crystal  method  remark  calculated band gap (tail states included) [eV]
a-SiYTaON (16.8 at.% Si, 14.6 at.% Y, 6 at.% Ta, 47 at.% O and 15.7 at.% N)  hybrid DFT (HSE06)  a learned potential made the glass  4.067
amorphous silicon scandium yttrium oxide (Si0.65Sc0.28Y0.07O1.825)  hybrid DFT (HSE06)  a learned potential made the glass  5.818
a-SiYScON (17.2 at.% Si, 12.1 at.% Y, 9.8 at.% Sc, 48.1 at.% O and 12.8 at.% N)  hybrid DFT (HSE06)  a learned potential made the glass  4.511
amorphous aluminum silicon titanium oxide (Al0.7Si0.24Ti0.06O1.65)  hybrid DFT (HSE06)  a learned potential made the glass  4.746
a-SiAlTaON (15.3 at.% Si, 10.6 at.% Al, 10.6 at.% Ta, 45.2 at.% O and 18.4 at.% N)  hybrid DFT (HSE06)  a learned potential made the glass  3.554
amorphous silicon tantalum magnesium oxide (Si0.58Ta0.32Mg0.1O2.06)  hybrid DFT (HSE06)  a learned potential made the glass  5.080
a-SiYAlON (29.6 at.% Si, 5.5 at.% Y, 1.8 at.% Al, 48.5 at.% O and 14.5 at.% N)  hybrid DFT (HSE06)  a learned potential made the glass  4.739
amorphous silicon aluminum lanthanum oxide (Si0.44Al0.32La0.24O1.72)  hybrid DFT (HSE06)  a learned potential made the glass  5.66
a-SiScAlLaON (22.4 at.% Si, 9 at.% Sc, 4.3 at.% Al, 3.5 at.% La, 41.9 at.% O and 18.8 at.% N)  hybrid DFT (HSE06)  a learned potential made the glass  4.249